Computed values

Compound & Space group & Case & Functional & Remark & Calculated bandgap [eV] & experiment \\
\hline
Na$_{2}$CuSi$_{4}$O$_{10}$ & P-1 & - & HSE06 & - & 4.62 & - \\
Ca$_{2}$TiPt$_{3}$Si$_{4}$ & P-4m2 & - & r2SCAN & - & 0.00 & - \\
OsAsSe & P21/c & - & r2SCAN & - & 1.07 & - \\
Ni15O28 & P-1 & - & r2SCAN+U & - & 0.65 & - \\
C$_{7}$H$_{9}$N & Fdd2 & at 1.5 GPa & DD-r2SCANH & - & 6.89 & - \\
HfCoAs & Pnma & - & r2SCAN+rVV10 & - & 0.00 & - \\
Cd4SSeTe2 & I-4 & - & r2SCAN & - & 1.10 & - \\
Rb$_{2}$NaCaF$_{6}$ & Fm-3m & at 3 GPa & optB88-vdW & doubtful: a missing or small moment may come from starting with too little spin, or none & 0.00 & - \\
C$_{2}$H$_{12}$Fe$_{2}$N$_{2}$O$_{10}$P$_{2}$ & P2$_{1}$/c & - & HSE06 & - & 3.78 & - \\
ZnRhF$_{6}$ & R-3 & - & HISS & - & 3.48 & - \\
Ba$_{4}$BiAs$_{3}$O$_{10}$ & P1 & constrained to the Ba$_{4}$BiSb$_{3}$O$_{10}$ lattice & HSE06 & - & 3.40 & - \\
monoclinic Pm2 Rb3 Se6 Tm1 & No. 12 & - & HSE06 & 4f levels left out & 2.67 & - \\
Sr$_{2}$PtO$_{4}$ & Cmmm & - & LDA & - & 0.74 & - \\
TlCeMgBr$_{6}$ & P-31c & - & HSE06 & - & 4.50 & - \\
K$_{3}$GdV$_{2}$O$_{8}$ & P2$_{1}$/m & - & HSE06 & - & 5.23 & - \\
Ca$_{3}$Al$_{2}$TiSi$_{3}$O$_{13}$F$_{2}$ & P-1 & - & HSE06 & - & 4.89 & - \\
MgGe$_{2}$O$_{5}$ & Cmcm & - & mBJ & - & 4.48 & - \\
NbW$_{4}$Mo & C2/m & (100) surface plane, thickness t = 11.7 Å & HSE06 & - & 0.00 & - \\
Ag$_{7}$Zn$_{16}$AuB$_{8}$O$_{32}$ & I-42m & spin polarization neglected & r2SCANh & - & 1.46 & - \\
La2Zn2CdGa2 & C2/m & - & HSE12 & - & 0.00 & - \\
Be$_{2}$Sn$_{2}$P$_{3}$Bi & P1 & - & HSE03 & - & 0.56 & - \\
ordered Mg$_{0.25}$Hg$_{0.75}$Pt & I4/mmm & - & HSE06 & - & 0.00 & - \\
RuIr & P-6m2 & - & HISS & - & 0.00 & - \\
MgHf$_{2}$Zr & P4/mmm & - & r2SCAN & - & 0.00 & - \\
ordered Na$_{0.5}$Li$_{0.5}$PbBr$_{3}$ & R3 & - & HSE06 & - & 4.05 & - \\
ZnIn$_{2}$TiO$_{6}$ & R3 & -1.5% uniaxial strain parallel to [0001] & HSE06 & - & 4.00 & - \\
Cd3Ga3Sb3SeS2 & Cm & - & HSE06 & - & 0.87 & - \\
SbO(PO$_{4}$) & C2/c & - & HSE06 & - & 4.84 & - \\
AcMnTeO$_{6}$ & Cc & - & r2SCAN+U & - & 1.33 & - \\
MgAgAs-type ScAuSn & - & -3% uniaxial strain parallel to [001] & r2SCAN & doubtful: the gap is so narrow that the bands may be crossed or inverted & 0.08 & - \\
LiV4S8 & C2/m & - & HSE06 & - & 0.38 & - \\
SnO$_{2}$ & P-3m1 & - & HSE06@PBE & - & 3.54 & SnO2 (phase not stated): band gap = 3.6 eV (bulk, approximate) \\